Simulation summary

hexagonal AuV$_{2}$Ta$_{2}$C$_{3}$ [No. 194]
functional: DFT-r2SCAN
V-site μ$_{spin}$ magnitude (incl. SOC): 0.52 μB

hexagonal YbNaSe$_{2}$ [No. 194]
functional: r2SCAN+rVV10
Yb-site μ$_{spin}$ magnitude (incl. SOC): 0.59 μB